{"compound": "Fm-3m BaF2(110) on Pn-3m Cu2O(110), fit 2", "method": "r2SCAN+rVV10", "ideal work of separation (W_sep) [J/m^2]": 0.882, "shortest nearest-neighbour distance across the interface [Å]": 1.88, "interface dipole potential step ΔV [eV]": -1.37}
{"compound": "ThNi2(10-10)/Sr2Nb2O7(010) junction", "method": "r2SCAN+rVV10", "remark": "this method failed a lab check: work of separation", "ideal work of separation (W_sep) [J/m^2]": 1.77}
{"compound": "ZnPtF6(01-12)/rhombohedral LaAlO3(10-14) junction", "method": "r2SCAN+rVV10", "ideal work of separation (W_sep) [J/m^2]": 1.41, "shortest nearest-neighbour distance across the interface [Å]": 1.89, "interface dipole potential step ΔV [eV]": 1.59}
{"compound": "P63mc CdBr2(0001) [4H polytype] on Fm-3m K2Pt(111)", "method": "r2SCAN+rVV10", "ideal work of separation (W_sep) [J/m^2]": 0.205, "shortest nearest-neighbour distance across the interface [Å]": 3.24, "interface dipole potential step ΔV [eV]": 1.11}
{"compound": "Na2S5(011)/ZnGeN2(010) junction", "method": "r2SCAN+rVV10", "ideal work of separation (W_sep) [J/m^2]": 0.57, "shortest nearest-neighbour distance across the interface [Å]": 1.72, "interface dipole potential step ΔV [eV]": -1.15}
{"compound": "Pt(100)/NdCuS2(011) junction", "method": "r2SCAN+rVV10", "remark": "this method failed a lab check: work of separation", "ideal work of separation (W_sep) [J/m^2]": 2.30}
{"compound": "Mg(10-10)/SnTe(100) junction", "method": "r2SCAN+rVV10", "remark": "this method failed a lab check: work of separation", "ideal work of separation (W_sep) [J/m^2]": 0.84}
{"compound": "BaSb2O6(11-20)/TiO2(100) (P42/mnm) junction", "method": "r2SCAN+rVV10", "ideal work of separation (W_sep) [J/m^2]": 0.995, "shortest nearest-neighbour distance across the interface [Å]": 1.95, "interface dipole potential step ΔV [eV]": -1.27}
{"compound": "Mg2GeO4(110)/BeTe(110) junction", "method": "r2SCAN+rVV10", "ideal work of separation (W_sep) [J/m^2]": 2.09, "shortest nearest-neighbour distance across the interface [Å]": 1.47, "interface dipole potential step ΔV [eV]": 0.300}
{"compound": "film of Pb(001) on SnO2(101)", "method": "r2SCAN+rVV10", "remark": "this method failed a lab check: a work of adhesion's change between two substrates", "separation work [J/m^2]": 1.01, "adhesion work (no more than twice the surface energy of the metal) [J/m^2]": 0.93, "equilibrium contact angle [°]": 0}
{"compound": "Nb(110)/BaAgP(11-20) junction", "method": "r2SCAN+rVV10", "remark": "this method failed a lab check: work of separation", "ideal work of separation (W_sep) [J/m^2]": 2.29}
{"compound": "Ba2ZrO4(001)/hexagonal MoTe2(0001) junction", "method": "r2SCAN+rVV10", "ideal work of separation (W_sep) [J/m^2]": 0.396, "shortest nearest-neighbour distance across the interface [Å]": 3.66, "interface dipole potential step ΔV [eV]": -0.771}